Computed values

According to DFT-r2SCAN, BaMnCuP2 in P4/nmm has a conventional cell volume of 202.9 Å³, a number of formula units Z of 2 and a volume per atom of 20.29 Å³.

According to DFT-r2SCAN, Mn3Ni9Ga3Al in P4/mmm has a volume of the unit cell of 188.2 Å³, a number of formula units Z of 1 and a volume per atom of 11.76 Å³.

According to r2SCAN+rVV10, Na2Ca3I8 in C2/m has a cell volume of 1016 Å³, a number of formula units Z of 2 and a volume per atom of 39.08 Å³.

According to DFT-r2SCAN, AgTaW2Mo4 in P4/mmm has a unit cell volume (8 atoms) of 129.2 Å³.

At the DFT-PBE level, Sr2TiPbO6 in I4/m shows a conventional cell volume of 272.8 Å³ and a number of formula units Z of 2.

At the rev-vdW-DF2 level, AgAl in P-3m1 shows a unit cell volume of 67.08 Å³ and a number of atoms in the cell of 4.

At the DFT-PBEsol level, RuCo2Ni in P-6m2 shows a conventional cell volume (4 atoms) of 44.96 Å³ and a volume per atom of 11.24 Å³.

At the DFT-PBEsol level, NbCr3Al2C2 in P3m1 shows a unit cell volume (8 atoms) of 93.62 Å³.